Formula  Space group  Method  Result  observed
LuTaB4  Immm  r2SCAN  E_hull 23 meV per atom; cohesive energy (E_coh) 7.02 eV/atom; electronic density of states at the Fermi level N(EF) 0.12 per eV per atom; bare linear specific-heat coefficient γb 1.68 mJ/(mol K²); crystal density 11.24 g/cm^3; formation energy with SOC -0.845 eV/atom  -
VCoAs  P2_1/m  r2SCAN  E_hull 19 meV per atom; cohesive energy (E_coh) 4.51 eV/atom; electronic density of states at the Fermi level N(EF) 0.15 per eV per atom; bare linear specific-heat coefficient γb 1.02 mJ/(mol K²); crystal density 7.94 g/cm^3  -
Hf2PS2  R-3m  r2SCAN+rVV10  E_hull 37 meV per atom; cohesive energy (E_coh) 6.24 eV/atom; electronic density of states at the Fermi level N(EF) 0.27 per eV per atom; bare linear specific-heat coefficient γb 3.15 mJ/(mol K²); crystal density 7.36 g/cm^3; formation energy with SOC -1.625 eV/atom  -
MgRhSn  F-43m  r2SCAN  E_hull 46 meV per atom; cohesive energy (E_coh) 3.94 eV/atom; electronic density of states at the Fermi level N(EF) 0.54 per eV per atom; bare linear specific-heat coefficient γb 3.81 mJ/(mol K²); crystal density 6.79 g/cm^3; formation energy with SOC -0.467 eV/atom  -
Zr6Cr7  C2/m  r2SCAN  E_hull 126 meV per atom; cohesive energy (E_coh) 4.38 eV/atom; electronic density of states at the Fermi level N(EF) 0.89 per eV per atom; bare linear specific-heat coefficient γb 27.2 mJ/(mol K²); crystal density 6.40 g/cm^3  -
GST (Ge2Sb2Te5)  Cm  r2SCAN+rVV10  E_hull 58 meV per atom; cohesive energy (E_coh) 2.96 eV/atom; electronic density of states at the Fermi level N(EF) 0.03 per eV per atom; bare linear specific-heat coefficient γb 0.63 mJ/(mol K²); crystal density 6.14 g/cm^3; formation energy with SOC -0.040 eV/atom  Ge2Sb2Te5 (layered tetradymite-like, P-3m1): formation enthalpy = -96.16 kJ/mol (298 K, silver-saturated, extrapolated from 455-505 K, EMF of galvanic cells); Ge2Sb2Te5 (trigonal, P-3m1): density = 6.441 g/cm³ (X-ray density)
La5ZnAl4  P4/mmm  r2SCAN  E_hull 71 meV per atom; cohesive energy (E_coh) 3.92 eV/atom; electronic density of states at the Fermi level N(EF) 0.62 per eV per atom; bare linear specific-heat coefficient γb 14.5 mJ/(mol K²); crystal density 5.24 g/cm^3  -
CaPd2Au10  Fmmm  r2SCAN  E_hull 35 meV per atom; cohesive energy (E_coh) 3.65 eV/atom; electronic density of states at the Fermi level N(EF) 0.29 per eV per atom; bare linear specific-heat coefficient γb 9.0 mJ/(mol K²); crystal density 15.18 g/cm^3; formation energy with SOC -0.226 eV/atom  -
Nb2MoCr  Imma  r2SCAN  E_hull 111 meV per atom; cohesive energy (E_coh) 5.46 eV/atom; electronic density of states at the Fermi level N(EF) 0.72 per eV per atom; bare linear specific-heat coefficient γb 6.76 mJ/(mol K²); crystal density 8.76 g/cm^3  -
KAg3VSe4  P-43m  r2SCAN+rVV10  E_hull 90 meV per atom; cohesive energy (E_coh) 3.45 eV/atom; electronic density of states at the Fermi level N(EF) 0.19 per eV per atom; bare linear specific-heat coefficient γb 3.96 mJ/(mol K²); crystal density 4.77 g/cm^3  -
Ti2AgZn  P4/mmm  r2SCAN  E_hull 60 meV per atom; cohesive energy (E_coh) 3.53 eV/atom; electronic density of states at the Fermi level N(EF) 0.58 per eV per atom; bare linear specific-heat coefficient γb 5.48 mJ/(mol K²); crystal density 6.88 g/cm^3  -
Co4Ni3  Immm  r2SCAN  E_hull 23 meV per atom; cohesive energy (E_coh) 4.70 eV/atom; electronic density of states at the Fermi level N(EF) 0.75 per eV per atom; bare linear specific-heat coefficient γb 12.32 mJ/(mol K²); crystal density 9.18 g/cm^3  -
Gd11Ni4In9  Cmmm  r2SCAN  E_hull 0.0 meV per atom; cohesive energy (E_coh) 4.09 eV/atom; electronic density of states at the Fermi level N(EF) 0.45 per eV per atom; bare linear specific-heat coefficient γb 25.4 mJ/(mol K²); crystal density 8.59 g/cm^3  -
Sc6Co5Pd  Cmmm  r2SCAN  E_hull 8 meV per atom; cohesive energy (E_coh) 4.73 eV/atom; electronic density of states at the Fermi level N(EF) 0.36 per eV per atom; bare linear specific-heat coefficient γb 10.2 mJ/(mol K²); crystal density 5.81 g/cm^3  -
La3Sb2P  Fddd  r2SCAN+rVV10  E_hull 32 meV per atom; cohesive energy (E_coh) 5.23 eV/atom; electronic density of states at the Fermi level N(EF) 0.07 per eV per atom; bare linear specific-heat coefficient γb 0.96 mJ/(mol K²); crystal density 5.92 g/cm^3; formation energy with SOC -1.592 eV/atom  -
PuCuPO  P4/nmm  r2SCAN  E_hull 0.0 meV per atom; cohesive energy (E_coh) 5.20 eV/atom; electronic density of states at the Fermi level N(EF) 0.60 per eV per atom; bare linear specific-heat coefficient γb 5.64 mJ/(mol K²); crystal density 9.86 g/cm^3; formation energy with SOC -1.867 eV/atom  -
Ti3Nb3Au2  R32  r2SCAN  E_hull 0.0 meV per atom; cohesive energy (E_coh) 5.32 eV/atom; electronic density of states at the Fermi level N(EF) 0.54 per eV per atom; bare linear specific-heat coefficient γb 10.16 mJ/(mol K²); crystal density 9.93 g/cm^3; formation energy with SOC -0.335 eV/atom  -
Mg4Pt2GaSi  P-6m2  r2SCAN  E_hull 0.0 meV per atom; cohesive energy (E_coh) 3.91 eV/atom; electronic density of states at the Fermi level N(EF) 0.15 per eV per atom; bare linear specific-heat coefficient γb 2.80 mJ/(mol K²); crystal density 7.03 g/cm^3; formation energy with SOC -0.690 eV/atom  -
NiAuIn  Imma  r2SCAN  E_hull 24 meV per atom; cohesive energy (E_coh) 3.65 eV/atom; electronic density of states at the Fermi level N(EF) 0.38 per eV per atom; bare linear specific-heat coefficient γb 2.70 mJ/(mol K²); crystal density 11.21 g/cm^3; formation energy with SOC -0.169 eV/atom  -
LaPd5InP2  P4/mmm  r2SCAN  E_hull 20 meV per atom; cohesive energy (E_coh) 4.61 eV/atom; electronic density of states at the Fermi level N(EF) 0.44 per eV per atom; bare linear specific-heat coefficient γb 9.36 mJ/(mol K²); crystal density 9.29 g/cm^3  -
HfMnAs  Pnma  r2SCAN  E_hull 5 meV per atom; cohesive energy (E_coh) 4.92 eV/atom; electronic density of states at the Fermi level N(EF) 0.56 per eV per atom; bare linear specific-heat coefficient γb 3.99 mJ/(mol K²); crystal density 10.71 g/cm^3; formation energy with SOC -0.763 eV/atom  -
La2NiIr2  Immm  r2SCAN  E_hull 43 meV per atom; cohesive energy (E_coh) 5.97 eV/atom; electronic density of states at the Fermi level N(EF) 0.43 per eV per atom; bare linear specific-heat coefficient γb 5.05 mJ/(mol K²); crystal density 11.4 g/cm^3; formation energy with SOC -0.609 eV/atom  -
Hf2ZnC  R3m  r2SCAN  E_hull 131 meV per atom; cohesive energy (E_coh) 6.03 eV/atom; electronic density of states at the Fermi level N(EF) 0.68 per eV per atom; bare linear specific-heat coefficient γb 6.36 mJ/(mol K²); crystal density 11.03 g/cm^3; formation energy with SOC -0.578 eV/atom  -
TaCuGe  Pnma  r2SCAN  E_hull 35 meV per atom; cohesive energy (E_coh) 5.45 eV/atom; electronic density of states at the Fermi level N(EF) 0.07 per eV per atom; bare linear specific-heat coefficient γb 0.54 mJ/(mol K²); crystal density 12.05 g/cm^3; formation energy with SOC -0.212 eV/atom  -
Na2CrPuS4  P2/m  r2SCAN  E_hull 79 meV per atom; cohesive energy (E_coh) 4.11 eV/atom; electronic density of states at the Fermi level N(EF) 0.05 per eV per atom; bare linear specific-heat coefficient γb 0.96 mJ/(mol K²); crystal density 4.69 g/cm^3; formation energy with SOC -1.518 eV/atom  -
Sc3Pt  Cmcm  r2SCAN  E_hull 52 meV per atom; cohesive energy (E_coh) 5.17 eV/atom; electronic density of states at the Fermi level N(EF) 0.90 per eV per atom; bare linear specific-heat coefficient γb 8.44 mJ/(mol K²); crystal density 6.28 g/cm^3; formation energy with SOC -0.732 eV/atom  -
NbFeAs  Pnma  r2SCAN  E_hull 135 meV per atom; cohesive energy (E_coh) 5.05 eV/atom; electronic density of states at the Fermi level N(EF) 0.55 per eV per atom; bare linear specific-heat coefficient γb 3.93 mJ/(mol K²); crystal density 8.44 g/cm^3  -
YMgZr2  P4mm  r2SCAN  E_hull 103 meV per atom; cohesive energy (E_coh) 4.26 eV/atom; electronic density of states at the Fermi level N(EF) 1.03 per eV per atom; bare linear specific-heat coefficient γb 9.68 mJ/(mol K²); crystal density 4.85 g/cm^3  -
TaNb6W  Amm2  r2SCAN  E_hull 24 meV per atom; cohesive energy (E_coh) 6.82 eV/atom; electronic density of states at the Fermi level N(EF) 1.16 per eV per atom; bare linear specific-heat coefficient γb 21.92 mJ/(mol K²); crystal density 10.82 g/cm^3; formation energy with SOC -0.001 eV/atom  -
RhIr2  P-3m1  r2SCAN  E_hull 10 meV per atom; cohesive energy (E_coh) 6.58 eV/atom; electronic density of states at the Fermi level N(EF) 0.92 per eV per atom; bare linear specific-heat coefficient γb 6.51 mJ/(mol K²); crystal density 19.21 g/cm^3; formation energy with SOC -0.024 eV/atom  -
Ba8IrPtAu2  P2/m  r2SCAN  E_hull 0.0 meV per atom; cohesive energy (E_coh) 3.54 eV/atom; electronic density of states at the Fermi level N(EF) 0.46 per eV per atom; bare linear specific-heat coefficient γb 13.1 mJ/(mol K²); crystal density 5.71 g/cm^3; formation energy with SOC -0.512 eV/atom  -
BaFe2GeN2  P2_1/m  r2SCAN  E_hull 135 meV per atom; cohesive energy (E_coh) 4.46 eV/atom; electronic density of states at the Fermi level N(EF) 0.25 per eV per atom; bare linear specific-heat coefficient γb 3.48 mJ/(mol K²); crystal density 5.24 g/cm^3  -